* orthorhombic LaPt [Cmcm]: PBE unit cell volume (8 atoms) 205.3 Å³, volume per atom 25.67 Å³